Q: What does r2SCAN give for a dilute Ta solute in C49 ZrSi₂ (remark: it replaces Zr)?
A: The enthalpy of solution at saturation is 0.77 eV and the volume change is -5.9 Å³ per solute atom.

Task: estimate the r²SCAN+rVV10 shifted to the HSE06 gap result for C₁₂H₁₆ClN₃O₂S (P1̄).
Answer: n (λ = 589 nm, E at 21° to b) 1.55, index of refraction at 589 nm along a principal axis tilted 26° from a 1.91 and refractive index n for 589 nm light polarised at 33° to the c axis 2.04

Task: estimate the r2SCAN result for SrCaCuGeSi2 (Fmmm).
Answer: resistivity × MFP, worst axis 114 ×10⁻¹⁶ Ω m²

Task: estimate the r2SCAN result for the dysprosium manganese germanide DyMnGe (Pnma).
Answer: Bader partial charge averaged over Dy sites 1.44 e, Bader partial charge averaged over Mn sites 0.21 e and Bader partial charge averaged over Ge sites -1.65 e